Calculated properties

| Compound | Space group | Method | Wavelength of the dip in reflectivity [nm] | Reflectance R(λ_dip) [%] |
|---|---|---|---|---|
| PdRbSe | No. 12 | r2SCAN+rVV10 | 480 | 12 |
| Rh4HfMgSc2 | No. 166 | DFT (r2SCAN) | 450 | 33 |
| ZnPt3La3 | No. 63 | DFT (r2SCAN) | 410 | 36 |
| SnTiHf | No. 189 | DFT (r2SCAN) | 520 | 40 |